r²SCAN gives Pd6Ca2Si3 in P-62m, No. 189 a Pd–Si nearest-neighbor distance of 2.38 Å and a Ca–Pd nearest-neighbor distance of 2.97 Å.
r²SCAN gives Cu4CaAs2 in P42/mnm, No. 136 a Cu–As nearest-neighbor distance of 2.45 Å and a Ca–As nearest-neighbor distance of 2.97 Å.
r²SCAN+rVV10 gives RbKBi2S4 in C2 a Bi–S nearest-neighbor distance of 2.56 Å, a K–S nearest-neighbor distance of 3.20 Å and a Rb–S nearest-neighbor distance of 3.20 Å.
r²SCAN predicts that Fe3Mn4Zr2C3 in C2/c, No. 15 has a Mn–C nearest-neighbor distance of 1.95 Å, a Zr–C nearest-neighbor distance of 2.28 Å and a shortest Fe–Fe distance of 2.55 Å.
r²SCAN gives AlTi2O in P63/mmc, No. 194 a Ti–O nearest-neighbor distance of 2.13 Å and a Ti–Al nearest-neighbor distance of 2.77 Å.
r²SCAN gives VNbC2 in R-3m, No. 166 a V–C nearest-neighbor distance of 2.12 Å and a Nb–C nearest-neighbor distance of 2.21 Å.
r²SCAN+U gives Pu3MgTl2O12 in P-1, No. 2 a Pu–O nearest-neighbor distance of 1.83 Å, a Mg–O nearest-neighbor distance of 2.05 Å and a Tl–O nearest-neighbor distance of 2.67 Å.
r²SCAN predicts that SrIrGe2Si in I4mm has an Ir–Si nearest-neighbor distance of 2.31 Å, an Ir–Ge nearest-neighbor distance of 2.48 Å and a Sr–Si nearest-neighbor distance of 3.27 Å.